Calculated properties

| Crystal | Space group | Theory | Theoretical least direct gap with spin-orbit coupling [eV] |
|---|---|---|---|
| AcTaS4 | I41/amd | r2SCAN+rVV10 | 2.16 |